Simulation summary

## Nb₂VN₃ [No. 38]
DFT-PBEsol results
unit cell volume (12 atoms): 119.2 Å³

## BiNbTe2 [P-3m1]
DFT-PBE results
unit cell volume: 113.3 Å³
number of formula units Z: 1

## Ga₂PAs [No. 156]
CHGNet 0.3.0+D3(BJ) (machine-learned potential) results
unit cell volume: 255.1 Å³
number of formula units Z: 3

## Ti5O9 [Cm]
DFT-r2SCAN results
unit cell volume (Z = 2): 315.3 Å³

## hexagonal InGaO₃
LAK results
unit cell volume (10 atoms): 118.3 Å³

## hcp Tl
DFT-PBE results
unit cell volume (2 atoms): 63.01 Å³
volume per atom: 31.50 Å³

## Tl₄As₂S₅ [No. 8]
r2SCAN+rVV10 results
unit cell volume: 592.9 Å³
number of atoms in the cell: 22

## CoPI [No. 29]
rev-vdW-DF2 results
unit cell volume (12 atoms): 256.2 Å³
volume per atom: 21.35 Å³